First-principles data

At the DFT-r2SCAN level, IrCoTi4 (space group P4/mmm, no. 123) (remark: metallic, and in good metals electrons carry most of the heat) shows a bulk/shear modulus ratio of 1.79, a P-wave velocity VP of 5.89 km s⁻¹, a S-wave velocity VS of 3.33 km s⁻¹, a Debye velocity of 3.70 km s⁻¹, a Debye temperature θD of 449 K and an amorphous limit of the lattice thermal conductivity of 1.2 W m-1 K-1.
According to DFT-r2SCAN, Pt2VTi5 (space group P-4m2, no. 115) (remark: metallic, and in good metals electrons carry most of the heat) has a bulk/shear modulus ratio of 2.12, a P-wave velocity VP of 5.40 km s⁻¹, a S-wave velocity VS of 2.91 km s⁻¹, a Debye velocity of 3.25 km s⁻¹, a Debye temperature θD of 387 K and an amorphous limit of the lattice thermal conductivity of 1.0 W m-1 K-1.
At the DFT-r2SCAN level, SnIn2ZnO6 (space group R3, no. 146) shows a bulk/shear modulus ratio of 2.67, a P-wave velocity VP of 5.96 km s⁻¹, a S-wave velocity VS of 2.98 km s⁻¹, a Debye velocity of 3.34 km s⁻¹, a Debye temperature θD of 434 K and an amorphous limit of the lattice thermal conductivity of 1.3 W m-1 K-1.
At the DFT-r2SCAN level, SrMgAg2Ge (space group Imm2) (remark: metallic, and in good metals electrons carry most of the heat) shows a bulk/shear modulus ratio of 2.90, a P-wave velocity VP of 3.71 km s⁻¹, a S-wave velocity VS of 1.80 km s⁻¹, a Debye velocity of 2.03 km s⁻¹, a Debye temperature θD of 212 K and an amorphous limit of the lattice thermal conductivity of 0.50 W m-1 K-1.
According to DFT-r2SCAN, Zn5Mg4Sc (space group P4/mmm, no. 123) (remark: metallic, and in good metals electrons carry most of the heat) has a bulk/shear modulus ratio of 2.02, a P-wave velocity VP of 4.79 km s⁻¹, a S-wave velocity VS of 2.62 km s⁻¹, a Debye velocity of 2.92 km s⁻¹, a Debye temperature θD of 334 K and an amorphous limit of the lattice thermal conductivity of 0.83 W m-1 K-1.
At the r2SCAN+U level, IrNiZn2O6 (space group P21/c, no. 14) shows a bulk/shear modulus ratio of 2.40, a P-wave velocity VP of 5.96 km s⁻¹, a S-wave velocity VS of 3.08 km s⁻¹, a Debye velocity of 3.45 km s⁻¹, a Debye temperature θD of 476 K and an amorphous limit of the lattice thermal conductivity of 1.4 W m-1 K-1.
According to DFT-r2SCAN, Sn2GaPt2RhY3 (space group Amm2, no. 38) (remark: metallic, and in good metals electrons carry most of the heat) has a bulk/shear modulus ratio of 2.43, a P-wave velocity VP of 4.37 km s⁻¹, a S-wave velocity VS of 2.26 km s⁻¹, a Debye velocity of 2.53 km s⁻¹, a Debye temperature θD of 274 K and an amorphous limit of the lattice thermal conductivity of 0.66 W m-1 K-1.
At the r2SCAN+U+rVV10 level, V2Te2O7F2 (space group P-1) shows a bulk/shear modulus ratio of 1.33, a P-wave velocity VP of 4.46 km s⁻¹, a S-wave velocity VS of 2.73 km s⁻¹, a Debye velocity of 3.02 km s⁻¹, a Debye temperature θD of 385 K and an amorphous limit of the lattice thermal conductivity of 1.0 W m-1 K-1.